1. monoclinic Cr3Se4: r2SCAN meta-GGA vibrational entropy (50 K) 18.9 J/(mol K), vibrational entropy (100 K) 72.1 J/(mol K), vibrational entropy (200 K) 165.2 J/(mol K), vibrational entropy (298 K) 228.2 J/(mol K), vibrational entropy (600 K) 346.5 J/(mol K), vibrational entropy (1000 K) 434.7 J/(mol K)